DFT results

- HgCd3O4 in Pmn21, no. 31, at 300 K: DFT-r2SCAN phonon frequency below which 50% of the heat is carried 65 1/cm, phonon frequency below which 90% of the heat is carried 150 1/cm
- α-P3N5 in C2/c, at 600 K: DFT-r2SCAN phonon frequency below which 50% of the heat is carried 203 1/cm, phonon frequency below which 90% of the heat is carried 635 1/cm
- BaAg2ZrS4 in I222, no. 23, at 300 K: r2SCAN+rVV10 phonon frequency below which 50% of the heat is carried 29 1/cm, phonon frequency below which 90% of the heat is carried 214 1/cm
- BaSr3Sb2O in I4mm, no. 107, at 600 K: r2SCAN+rVV10 phonon frequency below which 50% of the heat is carried 43 1/cm, phonon frequency below which 90% of the heat is carried 131 1/cm
- LiSmP4O12 in C2/c, no. 15, at 300 K: DFT-r2SCAN phonon frequency below which 50% of the heat is carried 52 1/cm, phonon frequency below which 90% of the heat is carried 157 1/cm
- Mn3CrO8 in P63mc, no. 186, at 300 K: r2SCAN+U phonon frequency below which 50% of the heat is carried 88 1/cm, phonon frequency below which 90% of the heat is carried 176 1/cm
- BaTb2S4 in Pnma, no. 62, at 300 K: r2SCAN+rVV10 phonon frequency below which 50% of the heat is carried 43 1/cm, phonon frequency below which 90% of the heat is carried 103 1/cm
- CdZn4Se5 in R3m, no. 160, at 300 K: DFT-r2SCAN phonon frequency below which 50% of the heat is carried 39 1/cm, phonon frequency below which 90% of the heat is carried 93 1/cm
- Ag4SnP10 in R3m, no. 160, at 600 K: DFT-r2SCAN phonon frequency below which 50% of the heat is carried 34 1/cm, phonon frequency below which 90% of the heat is carried 135 1/cm
- BaZn2P2 in I4/mmm, no. 139, at 300 K: DFT-r2SCAN phonon frequency below which 50% of the heat is carried 53 1/cm, phonon frequency below which 90% of the heat is carried 132 1/cm
- CuCrSnS4 in Imma, no. 74, at 300 K: DFT-r2SCAN phonon frequency below which 50% of the heat is carried 43 1/cm, phonon frequency below which 90% of the heat is carried 94 1/cm
- RhBr3 in C2/m, no. 12, at 600 K: r2SCAN+rVV10 phonon frequency below which 50% of the heat is carried 40 1/cm, phonon frequency below which 90% of the heat is carried 103 1/cm
- SrWN3 in P1, no. 1, at 600 K: DFT-r2SCAN phonon frequency below which 50% of the heat is carried 64 1/cm, phonon frequency below which 90% of the heat is carried 155 1/cm
- Ti3Ni4Bi4 in I-42m, at 300 K: DFT-r2SCAN phonon frequency below which 50% of the heat is carried 44 1/cm, phonon frequency below which 90% of the heat is carried 87 1/cm
- Hf2Te in C2/m, no. 12, at 600 K: DFT-r2SCAN phonon frequency below which 50% of the heat is carried 36 1/cm, phonon frequency below which 90% of the heat is carried 100 1/cm
- A15 Nb3Si, at 300 K: DFT-r2SCAN phonon frequency below which 50% of the heat is carried 75 1/cm, phonon frequency below which 90% of the heat is carried 185 1/cm